Simulation summary

Compound; Symmetry; Theory; Result
CeVCl6; C2/m; r²SCAN+U+rVV10; conventional cell volume (Z = 2) 418.9 Å³
Ba2La8Al2O2N3; P4/mmm, #123; r²SCAN; volume of the unit cell (17 atoms) 426.7 Å³